First-principles data

PBEsol+DMFT predicts that Sc2TaFe2 in Cmmm has a largest lasting moment of a d shell in the paramagnet of 0.175 μB, a largest instantaneous moment of a d shell of 1.682 μB and a mass enhancement of the quasiparticles of 1.145. PBEsol+DMFT gives Pb2CuWO6 in Fm-3m, #225 a largest lasting moment of a d shell in the paramagnet of 0.912 μB and a largest instantaneous moment of a d shell of 0.967 μB. PBEsol+DMFT predicts that Li2RhGa in F-43m, #216 has a largest lasting moment of a d shell in the paramagnet of 0.028 μB, a largest instantaneous moment of a d shell of 1.087 μB and a mass enhancement of the quasiparticles of 1.054. PBEsol+DMFT gives MnMo3Ga4 in P4/mmm, #123 (remark: not the ground state) a largest lasting moment of a d shell in the paramagnet of 3.103 μB and a largest instantaneous moment of a d shell of 3.340 μB.